Simulation summary

SrCaMg4Sb4 (P2/m) by PBEsol → cell volume V 287.0 Å³, number of formula units Z 1, volume per atom 28.70 Å³
FeCu2Al4 (R-3m) by r2SCAN → cell volume V (hexagonal axes) 284.5 Å³, number of formula units Z 3, volume per atom 13.55 Å³
TiNb2TaC4 (P2/m) by PET-OMat-S (machine-learned potential) → unit cell volume (8 atoms) 88.75 Å³, volume per atom 11.09 Å³
W3VGeSi7 (P4mm) by PBEsol → conventional cell volume 160.2 Å³, number of atoms in the cell 12
ordered Cd0.5Zn0.5Se (R3m) by LDA → unit-cell volume (hexagonal axes) 300.0 Å³, number of atoms in the cell 12
NaSnTe2 (I4/mcm) by SevenNet-l3i5 (machine-learned potential) → unit-cell volume (16 atoms) 498.6 Å³
MgTi2CN2 (P-3m1) by r2SCAN → cell volume V (Z = 1) 59.52 Å³
SrB2S4 (R-3) by r2SCAN → volume of the conventional unit cell (hexagonal axes, 63 atoms) 1423 Å³, volume per atom 22.59 Å³
NaAg4Br5 (I4/mmm) by GFN1-xTB (tight binding) → unit cell volume 497.0 Å³, number of formula units Z 2
ScPb2NbO6 (Amm2) by PET-OMAD-S (machine-learned potential) → unit cell volume 274.2 Å³, number of atoms in the cell 20
zinc-blende CdSe by PBE → unit cell volume (Z = 4) 236.8 Å³, volume per atom 29.60 Å³
K2AuSbCl6 (Fm-3m) by PBE → unit-cell volume (Z = 4) 1247 Å³
Sn4SSe2Te (R3m) by r2SCAN → volume of the conventional unit cell (hexagonal axes) 680.1 Å³, number of formula units Z 3
Fr2AcAgCl6 (Fm-3m) by r2SCAN+rVV10 → unit cell volume (Z = 4) 1358 Å³
W2MoSnC4 (P3m1) by r2SCAN-L → volume of the conventional unit cell (Z = 1) 106.9 Å³, volume per atom 13.36 Å³
Fe2PdNi5 (Pbam) by EAM (force field) → volume of the conventional unit cell (16 atoms) 186.8 Å³
TiNb2N3 (P-3m1) by AM05 → unit-cell volume (6 atoms) 60.31 Å³
RuIn2 (P4/mmm) by MACE-MPA-0 (machine-learned potential) → unit cell volume (Z = 1) 64.88 Å³, volume per atom 21.63 Å³
alpha-PbO2-type GeO2 (Pbcn) by r2SCAN → unit cell volume 109.5 Å³, number of formula units Z 4
TaRu2Al2Ge (I4/mmm) by PBEsol → unit cell volume 339.9 Å³, number of atoms in the cell 24, volume per atom 14.16 Å³
La2Au12Al7 (P-6) by r2SCAN → unit-cell volume 392.7 Å³, number of atoms in the cell 21
Y4Pd4InBi (P4/m) by PET-OMAD-S (machine-learned potential) → unit cell volume 216.6 Å³, number of formula units Z 1
(N3S4)(HSO4) (P1) by r2SCAN+D4 → volume of the conventional unit cell 205.8 Å³, number of atoms in the cell 13, volume per atom 15.83 Å³
LaOsTcO6 (P312) by r2SCAN+rVV10 → volume of the unit cell 122.0 Å³, number of atoms in the cell 9